Within HSE06, In2O3 [R-3] is found to have a unit-cell volume (hexagonal axes, Z = 6) of 402.3 Å³.

rock-salt SnS [Fm-3m] was studied in RPBE, where its unit-cell volume equals 206.3 Å³, its number of atoms in the cell equals 8 and its volume per atom equals 25.79 Å³.

TiRhCoCd [F-43m] was studied in HISS, where its unit-cell volume equals 226.7 Å³ and its number of atoms in the cell equals 16.

Within rVV10, Cu$_{2}$HfTe$_{3}$ [P2$_{1}$/m] is found to have a unit-cell volume (Z = 2) of 315.3 Å³.

Within PET-MAD-S 1.6 (machine-learned potential), TiAuAl$_{2}$ [P4/mmm] is found to have a unit-cell volume of 62.39 Å³ and a number of formula units Z of 1.

RuCo$_{3}$N [C2] was studied in PBE, where its unit-cell volume equals 221.2 Å³ and its number of formula units Z equals 4.

Rb3Y2PuTe6 [C2/m] was studied in r2SCAN+rVV10, where its unit-cell volume (Z = 2) equals 897.4 Å³.

CsYCdSe3 [Cmcm] was studied in PET-OMAD-S (machine-learned potential), where its unit-cell volume (24 atoms) equals 732.1 Å³.